First-principles data

Ba3Al2Sb4 in C2/c was studied in HSE, where its conventional cell volume equals 1306 Å³ and its number of atoms in the cell equals 36.